First-principles data

According to HSE06 + SOC, conduction-band electrons in CuBaN (C2/c) has a Seebeck coefficient α for a doping density of 1e+18/cm³ at 600 K of -422 μV K⁻¹, a Seebeck coefficient α for a doping density of 1e+19/cm³ at 600 K of -241 μV K⁻¹ and a Seebeck coefficient α for a doping density of 1e+20/cm³ at 600 K of -89 μV K⁻¹.
According to HSE06 + SOC, valence-band holes in tantalum oxyphosphate (Pnma) has a Seebeck coefficient α for a doping density of 1e+18/cm³ at 600 K of 746 μV K⁻¹, a Seebeck coefficient α for a doping density of 1e+19/cm³ at 600 K of 548 μV K⁻¹, a Seebeck coefficient α for a doping density of 1e+20/cm³ at 600 K of 349 μV K⁻¹ and a Seebeck coefficient α for a doping density of 1e+21/cm³ at 600 K of 145 μV K⁻¹.
At the HSE06 + SOC level, valence-band holes in RuNbP (Pnma) shows a Seebeck coefficient α for a doping density of 1e+18/cm³ at 600 K of -6 μV K⁻¹, a Seebeck coefficient α for a doping density of 1e+19/cm³ at 600 K of -6 μV K⁻¹, a Seebeck coefficient α for a doping density of 1e+20/cm³ at 600 K of -5 μV K⁻¹ and a Seebeck coefficient α for a doping density of 1e+21/cm³ at 600 K of 1 μV K⁻¹.
According to r2SCAN + SOC, conduction-band electrons in LiNaS (P4/nmm) has a Seebeck coefficient α for a doping density of 1e+18/cm³ at 600 K of -446 μV K⁻¹, a Seebeck coefficient α for a doping density of 1e+19/cm³ at 600 K of -252 μV K⁻¹ and a Seebeck coefficient α for a doping density of 1e+20/cm³ at 600 K of -94 μV K⁻¹.
At the r2SCAN + SOC level, conduction-band electrons in SnCa3F2 (Cmcm) (remark: The undoped crystal's own electrons and holes change the coefficient by 10 μV/K or more up to 10¹⁸ per cm³ at 900 K, and the second set's often at heavier doping and lower temperature too. Those values hang on the gap, and on giving electrons and holes the same relaxation time. r2SCAN usually makes a gap too narrow. HSE06 gives these bands a gap of 1.39 eV) shows a Seebeck coefficient α for a doping density of 1e+18/cm³ at 600 K of -672 μV K⁻¹, a Seebeck coefficient α for a doping density of 1e+19/cm³ at 600 K of -474 μV K⁻¹, a Seebeck coefficient α for a doping density of 1e+20/cm³ at 600 K of -282 μV K⁻¹ and a Seebeck coefficient α for a doping density of 1e+21/cm³ at 600 K of -124 μV K⁻¹.
At the r2SCAN + SOC level, conduction-band electrons in Bi2Ge2Se5 (P-3m1) (remark: The undoped crystal's own electrons and holes change the coefficient by 10 μV/K or more up to 10¹⁹ per cm³ at 600 K and up to 10²⁰ at 900 K, and the second set's often at heavier doping and lower temperature too. Those values, of which some even have their sign reversed, hang on the gap, and on giving electrons and holes the same relaxation time. r2SCAN usually makes a gap too narrow. HSE06 gives these bands a gap of 0.39 eV) shows a Seebeck coefficient α for a doping density of 1e+18/cm³ at 600 K of 34 μV K⁻¹, a Seebeck coefficient α for a doping density of 1e+19/cm³ at 600 K of -198 μV K⁻¹ and a Seebeck coefficient α for a doping density of 1e+20/cm³ at 600 K of -125 μV K⁻¹.
According to r2SCAN + SOC, conduction-band electrons in antimony trisulfide (R-3m) (remark: The undoped crystal's own electrons and holes change the coefficient by 10 μV/K or more up to 10¹⁸ per cm³ at 600 K and up to 10¹⁹ at 900 K, and the second set's often at heavier doping and lower temperature too. Those values hang on the gap, and on giving electrons and holes the same relaxation time. r2SCAN usually makes a gap too narrow. HSE06 gives these bands a gap of 0.70 eV) has a Seebeck coefficient α for a doping density of 1e+18/cm³ at 600 K of -374 μV K⁻¹, a Seebeck coefficient α for a doping density of 1e+19/cm³ at 600 K of -270 μV K⁻¹ and a Seebeck coefficient α for a doping density of 1e+20/cm³ at 600 K of -106 μV K⁻¹.
At the HSE06 + SOC level, holes in TeSe (P1) shows a Seebeck coefficient α for a doping density of 1e+18/cm³ at 600 K of 594 μV K⁻¹, a Seebeck coefficient α for a doping density of 1e+19/cm³ at 600 K of 398 μV K⁻¹, a Seebeck coefficient α for a doping density of 1e+20/cm³ at 600 K of 223 μV K⁻¹ and a Seebeck coefficient α for a doping density of 1e+21/cm³ at 600 K of 81 μV K⁻¹.